Simulation summary

Ga12PdHo4 (Im-3m, cubic)
functional: r2SCAN meta-GGA
relative increase in electrical resistivity with temperature at 300 K: 0.35 % per K
77 K resistivity: 4.7 μΩ cm
8 nm wire resistivity at 300 K along the best of three axes: 57 μΩ cm
electronic mean free path λ at T = 300 K weighted by contribution to the current: 11 nm
Drude relaxation time at 300 K: 15 fs
electronic thermal conductivity κ_e at 300 K estimated using the Wiedemann-Franz law: 28 W/(m K)

C14H15F6IrO (P-1)
functional: r2SCAN+rVV10
closest H–C contact distance: 1.09 Å
closest C–O contact distance: 1.15 Å
closest C–F contact distance: 1.33 Å
first-neighbor distance r(C–C): 1.43 Å
closest Ir–C contact distance: 1.84 Å

Sr2TaMoO6 (I4/m)
functional: HSE06 hybrid DFT
calculated smallest direct gap: 2.37 eV

MnBaPF (P4/nmm, tetragonal), at 600 K
functional: r2SCAN meta-GGA
ω at 50% κ_ph accumulation: 51 1/cm
ω at 90% κ_ph accumulation: 145 1/cm

B2N2Se (P2)
functional: HSE06 hybrid DFT
calculated bandgap: 2.35 eV

AlPd3Ca2 (R-3m, rhombohedral), (10-11)-oriented surface
functional: r2SCAN meta-GGA
surface formation energy: 1.07 J m⁻²

K2NiF4-type Ca2SiO4, (001)-oriented surface, top layer O, then Ca
functional: r2SCAN meta-GGA
surface formation energy: 0.90 J m⁻²

beta-LaB5O9, at 600 K
functional: r2SCAN meta-GGA
ω at 50% κ_ph accumulation: 68 1/cm
ω at 90% κ_ph accumulation: 558 1/cm

BiTeO4 (Cc, monoclinic), electrons as charge carriers
functional: HSE06+SOC
thermopower at 600 K for a doping level of 1e+18 cm⁻³: -660 uV/K
thermopower at 600 K for a doping level of 1e+19 cm⁻³: -463 uV/K
thermopower at 600 K for a doping level of 1e+20 cm⁻³: -276 uV/K
thermopower at 600 K for a doping level of 1e+21 cm⁻³: -115 uV/K

Pt2SeS (P-4m2)
functional: HSE06+SOC
intrinsic conductivity per unit relaxation time (σ/τ) at T = 900 K: 0.0027 ×10¹⁸ per Ω m s

ZnCdBe2O4 (P3m1, trigonal)
functional: DFT (PBEsol)
formation energy: -1.80 eV atom⁻¹

CrAg3O4F (P-43m, cubic)
functional: r2SCAN meta-GGA
static dielectric constant κ: 10.8

hexagonal La2O3 (P-3m1, trigonal), Y-O pair (Y_La–O_i)
functional: HSE06 hybrid DFT
metastable trap level E_t − E_v (−2/−1): 1.62 eV
metastable trap depth E_c − E_t (−2/−1): 3.69 eV

Ca2MnPd5Cu2 (P4/mbm)
functional: r2SCAN meta-GGA
absolute value of eQV_zz/h at the manganese nucleus: 37.4 MHz
Mn NQR frequency ν_NQR (highest line): 11.2 MHz
Cu-site V_zz: -6.17 ×10²¹ V/m²
η_Q(Cu): 0.33
absolute value of eQV_zz/h at the copper nucleus: 32.8 MHz
Cu NQR frequency ν_NQR (highest line): 16.7 MHz

Sn2Hg2RbCs3 (Pm, monoclinic)
functional: r2SCAN meta-GGA
effective electron mass at 11° to the [10−1] direction: 0.51 m₀
effective electron mass at 8° to the [101] direction: 0.96 m₀
effective electron mass in the b direction: 1.1 m₀

ScErO2Se (P21/m, monoclinic)
functional: r2SCAN meta-GGA
remark: 4f levels left out
convex hull distance ΔE_hull: 0.0 meV/atom
crystallographic density D_x: 6.40 g/cc

HgTe (P63/mmc, hexagonal), at 1 GPa
functional: r2SCAN meta-GGA
remark: doubtful: it relaxed to a cell whose proportions differ from the given one's by over 8%
mean density of states in a window of roughly ±0.2 eV centred on E_F: 0.432 states/eV per atom
mean Fermi speed: 2.176 10⁵ m/s

SnGe5SeTe5 (Cm, monoclinic), +3% uniaxial strain along [001]
functional: DFT (PBEsol)
remark: doubtful: the cells may differ in a second way, such as a distortion that only some of them made, so their differences needn't come from the stated change
directionally averaged hole effective mass (harmonic mean): 0.137 m₀
energy relative to the unstrained structure: 0.797 meV/atom
uniaxial stress (tension positive): 0.478 GPa

ScIrPdB2 (I-4m2), on the lattice of ScIrCoB2
functional: r2SCAN+rVV10
mean density of states in a window of roughly ±0.2 eV centred on E_F: 0.279 states/eV per atom

InZnAsSe (R3m, rhombohedral)
functional: r2SCAN+rVV10
mean force-constant self-term for Zn: 82 N/m
mean force-constant self-term for In: 154 N/m
mean force-constant self-term for As: 176 N/m
mean force-constant self-term for Se: 110 N/m

NbNi3 (Pmmn)
functional: r2SCAN meta-GGA
vibrational contribution to the free energy at 50 K: 36 meV/atom
vibrational contribution to the free energy at 100 K: 34 meV/atom
vibrational contribution to the free energy at 200 K: 19 meV/atom
vibrational contribution to the free energy at 298 K: -5 meV/atom
vibrational contribution to the free energy at 600 K: -124 meV/atom
vibrational contribution to the free energy at 1000 K: -340 meV/atom

Cr4Mn5O12 (P-1, triclinic)
functional: r2SCAN+U
avg. Bader vol. (Mn): 10.3 Å^3
avg. Bader vol. (Cr): 7.7 Å^3
avg. Bader vol. (O): 12.2 Å^3

TiHfF6 (R-3m, rhombohedral)
functional: r2SCAN+U
net magnetization: 0.00 μB/atom

film of crystalline Ru on amorphous HfO2, interfacial oxygen 4.5 nm⁻²
functional: r2SCAN meta-GGA
remark: a learned potential made the glass; this method failed its lab check
effective gate work function φ_m,eff: 4.968 eV